Computed values

* La4As2P (space group Cmcm, orthorhombic): r2SCAN+rVV10 net moment 0.00 μB/formula unit
* RbY2Sc2Hf2B10O2 (space group P-6m2, hexagonal): DFT-r2SCAN net moment 0.00 μB/formula unit
* K2HgS2 (space group Pbcm, orthorhombic): r2SCAN+rVV10 net moment 0.00 μB/formula unit
* LaFe4P2 (space group P42/mnm): DFT-r2SCAN net moment 10.54 μB/formula unit
* Y5Zr3N8 (space group R-3m, rhombohedral): DFT-r2SCAN net moment 0.00 μB/formula unit
* Sc3TiAs2 (space group P4/mmm, tetragonal): DFT-PBE net moment 0.00 μB/formula unit
* Mn2BiS (space group C2/m, monoclinic): DFT-PBEsol (remark: another spin order may be lower) net moment 6.60 μB/formula unit
* HfCl2F2 (space group I4/mmm, tetragonal): r2SCAN+rVV10 net moment 0.00 μB/formula unit
* molybdic anhydride (space group P63/m, hexagonal): r2SCANh net moment 0.00 μB/formula unit
* Mg3PoSe2 (space group Imm2, orthorhombic): r2SCAN+rVV10 net moment 0.00 μB/formula unit
* iron thiophosphate (space group C2/m, monoclinic): PBE0 (remark: in its own antiferromagnetic order) net moment 0.00 μB/formula unit
* TlLaTiO4 (space group P4/nmm): r2SCAN+rVV10 net moment 0.00 μB/formula unit
* Ta2WRe (space group Fm-3m, cubic): DFT-r2SCAN net moment 0.00 μB/formula unit
* Yb3Mg3GaAl2 (space group P-62m): DFT-r2SCAN net moment 0.00 μB/formula unit
* MnFePtNi5 (space group Immm, orthorhombic): DFT-PBEsol (remark: another spin order may be lower) net moment 9.61 μB/formula unit
* La3Pd4Ga7 (space group C2/m, monoclinic): r2SCAN+rVV10 net moment 0.00 μB/formula unit